Simulation summary

| crystal | space group | functional | result |
|---|---|---|---|
| Ca3Hf2Se7 | I4/mmm | PBEsol | unit cell volume (24 atoms) 637.4 Å³ |
| YCr(BO3)2 | R-3, no. 148 | r2SCAN+U | unit cell volume (hexagonal axes) 305.7 Å³; number of formula units Z 3 |
| CsAgSeF6 | P312 | PET-MAD-S 1.6+D3(BJ) (machine-learned potential) | unit cell volume (Z = 1) 189.9 Å³; volume per atom 21.11 Å³ |
| YScAlN3 | P3m1 | r2SCAN | unit cell volume 68.39 Å³; number of formula units Z 1 |
| ZnO | Pnma | HSE06 | unit cell volume 196.3 Å³; number of atoms in the cell 16 |
| BiSb3SeTe5 | Cm, no. 8 | PBE+D3(BJ) | unit cell volume 622.0 Å³; number of atoms in the cell 20 |
| KZn4As3 | R-3m, no. 166 | r2SCAN | unit cell volume (hexagonal axes, 24 atoms) 523.2 Å³ |
| HfRuIr6 | P4/mmm, no. 123 | AM05 | unit cell volume 115.4 Å³; number of formula units Z 1 |